{"compound": "Cr1 In4", "space_group": "Im-3m", "method": "DFT-PBEsol", "volume of the conventional unit cell [Å³]": 231.5, "number of formula units Z": 2}
{"compound": "trirutile ZnTa2O6", "method": "revPBE", "volume of the conventional unit cell (18 atoms) [Å³]": 216.5}
{"compound": "Ti2WCr3", "space_group": "P4/mmm", "method": "BEEF-vdW", "volume of the conventional unit cell (6 atoms) [Å³]": 84.05, "volume per atom [Å³]": 14.01}
{"compound": "BaMg2Ge2", "space_group": "I4/mmm", "method": "DFT (r2SCAN)", "volume of the conventional unit cell (Z = 2) [Å³]": 247.2, "volume per atom [Å³]": 24.72}